PBEsol gives Li2CuAs [Fm-3m] a conventional cell volume (Z = 4) of 208.4 Å³.

r2SCAN predicts that YSc2Cu [Immm] has a conventional cell volume (8 atoms) of 183.6 Å³.

PBE+D3 predicts that YVO4 [I41/amd] has a conventional cell volume (Z = 4) of 320.4 Å³.

PBEsol predicts that Ca2MgNP [P4/mmm] has a conventional cell volume of 91.37 Å³, a number of formula units Z of 1 and a volume per atom of 18.27 Å³.

r2SCAN predicts that Cu3Zn2In3S8 [P-4] has a conventional cell volume (16 atoms) of 332.0 Å³.

LDA predicts that Cd2C [Fm-3m] has a conventional cell volume (Z = 4) of 188.2 Å³.

r²SCAN+rVV10 predicts that KRu4P4 [Cmmm] has a conventional cell volume (Z = 2) of 387.4 Å³ and a volume per atom of 21.52 Å³.

r²SCAN+rVV10 gives B2 RuAl [Pm-3m] a conventional cell volume (2 atoms) of 26.36 Å³ and a volume per atom of 13.18 Å³.

PBEsol predicts that ZrAgGe [P4/nmm] has a conventional cell volume (Z = 2) of 107.4 Å³.

PBEsol gives Ta5VAu2 [P-4m2] a conventional cell volume of 134.9 Å³, a number of atoms in the cell of 8 and a volume per atom of 16.86 Å³.

r²SCAN+U predicts that Sc4V2O9 [P-3c1] has a conventional cell volume of 335.7 Å³ and a number of formula units Z of 2.

r²SCAN+U+rVV10 predicts that KNaMoBr6 [P-31c] has a conventional cell volume of 589.1 Å³, a number of formula units Z of 2 and a volume per atom of 32.73 Å³.